Computed values

We ran DFT-r2SCAN on the 99Ru Mössbauer spectrum of LaCo2Ru (R3m) and found that its Ru Mössbauer shift δ (w.r.t. Ru metal) is 0.17 mm/s, its e²qQ for Ru is 0.67 mm/s, its V_zz at the Ru nucleus is 8.68 ×10²¹ V/m² and its ruthenium electric field gradient (EFG) asymmetry parameter is 0.00.
We ran DFT-r2SCAN on the Mössbauer hyperfine parameters of 99Ru in orthorhombic La3NiRu (Pmmn, No. 59) and found that its Ru Mössbauer shift δ (w.r.t. Ru metal) is 0.06 mm/s, its e²qQ for Ru is 0.32 mm/s, its V_zz at the Ru nucleus is 4.17 ×10²¹ V/m² and its ruthenium electric field gradient (EFG) asymmetry parameter is 0.24.
We ran DFT-r2SCAN on the Mössbauer hyperfine parameters of 99Ru in cubic O6Ra2RuY (Fm-3m, No. 225) and found that its Ru Mössbauer shift δ (w.r.t. Ru metal) is 0.04 mm/s, its e²qQ for Ru is 0.00 mm/s, its V_zz at the Ru nucleus is 0.031 ×10²¹ V/m² and its ruthenium electric field gradient (EFG) asymmetry parameter is 0.00.